With PBEsol, we obtain for Ca2KCsSb2 (space group P4mm) (on the lattice of CsKCa2Bi2) an onset energy of strong light absorption (abs. coeff. 10/μm) of 1.952 eV, a R at 589 nm of 34.65 %, a refractive index n (λ = 589 nm) of 3.714, a k at 589 nm of 0.714, a refractive index n (λ = 193 nm) of 0.933 and a k at 193 nm of 1.037.
Calculations on Al2B6N5P3 (space group P3m1) (-2% uniaxial strain along [1-100]) with HSE06 yield an onset energy of strong light absorption (abs. coeff. 10/μm) of 4.306 eV, a R at 589 nm of 19.68 %, a refractive index n (λ = 589 nm) of 2.595, a k at 589 nm of 0.015, a refractive index n (λ = 193 nm) of 3.234 and a k at 193 nm of 0.964.
Calculations on BiCu2SbS2F4 (space group Amm2) with B3PW91 yield an onset energy of strong light absorption (abs. coeff. 10/μm) of 3.854 eV, a R at 589 nm of 16.35 %, a refractive index n (λ = 589 nm) of 2.358, a k at 589 nm of 0.000, a refractive index n (λ = 193 nm) of 2.254 and a k at 193 nm of 1.119.
With r2SCANh, we obtain for HgAg2SiSe4 (space group Pmn2_1) an onset energy of strong light absorption (abs. coeff. 10/μm) of 2.479 eV, a R at 589 nm of 25.35 %, a refractive index n (λ = 589 nm) of 2.994, a k at 589 nm of 0.299, a refractive index n (λ = 193 nm) of 2.210 and a k at 193 nm of 1.570.
Calculations on NbHf2AlO8 (space group I-4m2) (-2.4% biaxial strain in the (001) plane, other dimensions held) with PBEsol yield an onset energy of strong light absorption (abs. coeff. 10/μm) of 4.158 eV, a R at 589 nm of 14.25 %, a refractive index n (λ = 589 nm) of 2.213, a k at 589 nm of 0.000, a refractive index n (λ = 193 nm) of 2.544 and a k at 193 nm of 0.995.
Calculations on 4H-stannic sulfide with TASK yield an onset energy of strong light absorption (abs. coeff. 10/μm) of 3.398 eV, a R at 589 nm of 20.51 %, a refractive index n (λ = 589 nm) of 2.655, a k at 589 nm of 0.000, a refractive index n (λ = 193 nm) of 3.260 and a k at 193 nm of 1.353. Experiment gives SnS2 (CdI2 type, P-3m1) a refractive index of 2.72 (single crystal, at 2100 nm, in the basal plane, 300 K, reflectivity).
With r2SCAN, we obtain for beryllium monosulfide (BeS) (space group P4_2/mnm) an onset energy of strong light absorption (abs. coeff. 10/μm) of 5.881 eV, a R at 589 nm of 15.70 %, a refractive index n (λ = 589 nm) of 2.312, a k at 589 nm of 0.000, a refractive index n (λ = 193 nm) of 3.983 and a k at 193 nm of 0.843.
With SCAN, we obtain for antifluorite dimagnesium germanide an onset energy of strong light absorption (abs. coeff. 10/μm) of 2.130 eV, a R at 589 nm of 47.44 %, a refractive index n (λ = 589 nm) of 5.400, a k at 589 nm of 0.372, a refractive index n (λ = 193 nm) of 0.561 and a k at 193 nm of 2.222. Measurements on Mg2Ge (Fm-3m) find a refractive index of 3.9 (at 550 nm, approximate value).
With r2SCAN, we obtain for Ca3SrPo4 (space group Pm-3m) an onset energy of strong light absorption (abs. coeff. 10/μm) of 2.805 eV, a R at 589 nm of 24.33 %, a refractive index n (λ = 589 nm) of 2.947, a k at 589 nm of 0.002, a refractive index n (λ = 193 nm) of 1.401 and a k at 193 nm of 2.436.
Calculations on In4SrBaO8 (space group Pm) with HSE06 yield an onset energy of strong light absorption (abs. coeff. 10/μm) of 4.820 eV, a R at 589 nm of 9.205 %, a refractive index n (λ = 589 nm) of 1.871, a k at 589 nm of 0.000, a refractive index n (λ = 193 nm) of 2.192 and a k at 193 nm of 0.401.
With evGW0@PBEsol, we obtain for Hf2TeSH2Br2 (space group Pm) an onset energy of strong light absorption (abs. coeff. 10/μm) of 2.948 eV, a R at 589 nm of 23.20 %, a refractive index n (λ = 589 nm) of 2.858, a k at 589 nm of 0.000, a refractive index n (λ = 193 nm) of 2.358 and a k at 193 nm of 1.878.